Simulation summary

Calculations on the (101) facet of LaMnCoGe2 (space group No. 119) (top layer La, then Co) with DFT-r2SCAN yield a work function φ of 2.0 eV.
Calculations on dehydroxylated pyrophyllite (Al2Si4O11) (space group P-1) with DFT-r2SCAN yield a Fröhlich polaron binding energy E_p (hole) of 649 meV and a binding energy E_b of the Frohlich electron polaron of 175 meV.
Calculations on ZnAl2Se3S (space group P1) with DFT-r2SCAN (remark: signs depend on the cell's orientation) yield a 41 component of the linear electro-optic tensor r of 1.93 pm/V, a 52 component of the linear electro-optic tensor r of 1.91 pm/V, a 63 component of the linear electro-optic tensor r of 1.78 pm/V, a 51 component of the linear electro-optic tensor r of -0.30 pm/V, a 43 component of the linear electro-optic tensor r of 0.24 pm/V and a 42 component of the linear electro-optic tensor r of 0.18 pm/V.
Calculations on free holes in SrCa3Hf4O12 (space group No. 6) with r2SCAN + SOC yield a (S²σ/τ)_max at T = 300 K of 11 ×10¹⁰ W/(m K² s), a (S²σ/τ)_max at T = 600 K of 20 ×10¹⁰ W/(m K² s) and a (S²σ/τ)_max at T = 900 K of 24 ×10¹⁰ W/(m K² s).
With r2SCAN+rVV10, we obtain for LiAcNI (space group No. 160) a m_e* in the ab plane of 0.31 m0 and an effective mass of electrons along the crystallographic c axis of 0.30 m0.
With DFT-r2SCAN, we obtain for Mo2Rh2Pt (space group No. 15) a ρλ product along the least favorable axis of 14.3 ×10⁻¹⁶ Ω m².
With r2SCAN+rVV10, we obtain for β′-NbRu(101) deposited on cubic ZrN(100) an interfacial work of separation of 2.80 J/m^2, a d_min (film–substrate) of 2.22 angstrom and a junction contact potential of 2.35 eV.
With DFT-HSE06, we obtain for ScU3Cu8Si8 (space group No. 107) ((001) in-plane biaxial strain of +4.5%, no out-of-plane cell relaxation) a DOS near E_F (about ±0.4 eV) of 0.300 states/eV per atom, a spin polarisation near the Fermi level of 17.47 % and a largest single-site spin moment (m_max) of 2.182 μB.